Simulation summary

Q: What does r2SCAN give for Cd$_{2}$CuGaTe$_{4}$ in I$\bar{4}$?
A: The net magnetic moment is 0.00 μB/formula unit.

Q: What does r2SCAN give for L21 Au$_{2}$InMn?
A: The net moment per formula unit is 4.26 μB.

Q: What does PBEsol give for Al$_{2}$CdFeRh$_{4}$ in P4/mmm (remark: another spin order may be lower)?
A: The total spin moment is 4.41 μB per formula unit.

Task: estimate the r2SCAN result for rocksalt scandium monobismuthide.
Answer: magnetic moment per formula unit 0.00 μB

Q: What does HSE06 give for half-Heusler NiSbSc in F$\bar{4}$3m?
A: The magnetic moment is 0.00 μB per formula unit.

Task: estimate the PBEsol+SOC result for Al$_{4}$Co$_{2}$Fe in I4/mmm.
Answer: total spin moment 0.18 μB per formula unit

Task: estimate the r2SCAN result for N$_{5}$OPSi$_{3}$ in P1.
Answer: net moment 0.00 μB per formula unit

Task: estimate the r2SCAN result for Br$_{6}$Cl$_{14}$Cs$_{10}$Cu$_{9}$ in P$\bar{1}$ (remark: the magnetic order is undecided).
Answer: net moment 0.00 μB/formula unit

Q: What does BEEF-vdW give for CoTi$_{8}$Zn$_{3}$ in P4/mmm?
A: The magnetic moment is 0.27 μB/formula unit.

Q: What does TM give for TaMoMnGe in F-43m (remark: another spin order may be lower)?
A: The net magnetic moment is 1.95 μB/formula unit.

Q: What does vdW-DF-cx give for AgAlCuMn in F$\bar{4}$3m (remark: another spin order may be lower)?
A: The total magnetic moment is 3.61 μB per formula unit.

Task: estimate the r2SCAN+U result for BFe$_{3}$O$_{5}$ in P2/m (remark: the magnetic order is undecided).
Answer: net moment 0.00 μB/formula unit

Q: What does PBE give for GeLi$_{2}$O$_{6}$Te in R3?
A: The total magnetic moment per formula unit is 0.00 μB.

Q: What does r2SCAN give for Al$_{2}$C$_{3}$Lu$_{2}$ in R$\bar{3}$m?
A: The net moment per formula unit is 0.00 μB.

Q: What does LDA give for KMnSe$_{2}$ in I$\bar{4}$m2?
A: The magnetic moment is 4.0 μB/formula unit.

Task: estimate the optB86b-vdW result for Cu$_{3}$KS$_{4}$V in P$\bar{4}$3m (remark: another spin order may be lower).
Answer: total spin moment per formula unit 1.00 μB

Q: What does r2SCAN+rVV10 give for B2 sodium fluoride?
A: The magnetic moment is 0.00 μB/formula unit.

Q: What does HSE06 give for BaO$_{2}$Rb$_{2}$ in P$\bar{3}$m1?
A: The total magnetic moment is 0.00 μB per formula unit.

Q: What does r2SCAN give for Rb24Pb7GeF48 in P1?
A: The magnetic moment is 0.00 μB/formula unit.

Task: estimate the r2SCAN result for uranium rhodium germanide (URhGe) in Pnma.
Answer: magnetic moment 0.00 μB/formula unit

Task: estimate the HSE06 result for Hf$_{3}$O$_{8}$Yb$_{2}$ in P$\bar{1}$.
Answer: total spin moment 0.00 μB/formula unit

Q: What does PBE give for Zr2NiSi4 in Cmcm?
A: The magnetic moment is 0.00 μB per formula unit.

Task: estimate the r2SCAN result for lithium indium sulfide (LiInS$_{2}$) in R$\bar{3}$m.
Answer: magnetic moment 0.00 μB/formula unit

Q: What does r2SCAN give for Lu$_{7}$Pt$_{3}$ in P6$_{3}$mc?
A: The total magnetic moment is 1.73 μB per formula unit.